DFT results

r2SCAN gives Co2 Ge2 Th1 [I4/mmm, No. 139] a PDOS(E_F) of thorium 6d orbitals per eV per atom of Th of 0.47, a PDOS(E_F) of thorium 5f orbitals per eV per atom of Th of 0.23, a PDOS(E_F) of cobalt 3d orbitals per eV per atom of Co of 0.62, a PDOS(E_F) of germanium 4s orbitals per eV per atom of Ge of 0.030 and a PDOS(E_F) of germanium 4p orbitals per eV per atom of Ge of 0.18. r2SCAN gives Bi1 In3 Sn4 [Pmn2_1, No. 31] a PDOS(E_F) of indium 5s orbitals per eV per atom of In of 0.13, a PDOS(E_F) of indium 5p orbitals per eV per atom of In of 0.29, a PDOS(E_F) of tin 5s orbitals per eV per atom of Sn of 0.071, a PDOS(E_F) of tin 5p orbitals per eV per atom of Sn of 0.42, a PDOS(E_F) of bismuth 6s orbitals per eV per atom of Bi of 0.036 and a PDOS(E_F) of bismuth 6p orbitals per eV per atom of Bi of 0.35.